CsCaPSe₄ in P2₁/m by r2SCAN+rVV10 -> EFG tensor eigenvalue Vzz for Cs 6.17 ×10²¹ V/m², cesium electric field gradient (EFG) asymmetry parameter 0.57, abs(CQ) for Cs 0.512 MHz, Cs NQR frequency ν_NQR (highest line) 0.106 MHz, EFG tensor eigenvalue Vzz for Ca 1.49 ×10²¹ V/m², calcium electric field gradient (EFG) asymmetry parameter 0.93
Ba2GeTe2Se2 in P21/m by r2SCAN+rVV10 -> EFG tensor eigenvalue Vzz for Ge 1.52 ×10²¹ V/m², germanium electric field gradient (EFG) asymmetry parameter 0.27, abs(CQ) for Ge 7.19 MHz, Ge NQR frequency ν_NQR (highest line) 1.19 MHz, EFG tensor eigenvalue Vzz for Se 31.8 ×10²¹ V/m², selenium electric field gradient (EFG) asymmetry parameter 0.04
MoPd₅Ag₂ in I4/mmm by r2SCAN -> EFG tensor eigenvalue Vzz for Mo -2.23 ×10²¹ V/m², molybdenum electric field gradient (EFG) asymmetry parameter 0.11, abs(CQ) for Mo 1.19 MHz, Mo NQR frequency ν_NQR (highest line) 0.355 MHz, EFG tensor eigenvalue Vzz for Ag -1.16 ×10²¹ V/m², silver electric field gradient (EFG) asymmetry parameter 0.02
Sr2NdSbO6 in P21/c by r2SCAN -> EFG tensor eigenvalue Vzz for Sr -5.08 ×10²¹ V/m², strontium electric field gradient (EFG) asymmetry parameter 0.11, abs(CQ) for Sr 37.4 MHz, Sr NQR frequency ν_NQR (highest line) 6.23 MHz, EFG tensor eigenvalue Vzz for Sb 1.19 ×10²¹ V/m², antimony electric field gradient (EFG) asymmetry parameter 0.98